DFT results

| Compound | Space group | Functional | Unit cell volume (Z = 4) [Å³] |
|---|---|---|---|
| GaAs | Cmc21 | LDA | 177.6 |